Computed values

At the r2SCAN level, Cd4OF6 (P42/nmc) shows a highest polar LO phonon frequency of 513 cm⁻¹.
At the r2SCAN level, rhombohedral Ba<sub>3</sub>ZnPtO<sub>6</sub> (R-3c, rhombohedral) shows a highest polar LO phonon frequency of 609 cm⁻¹.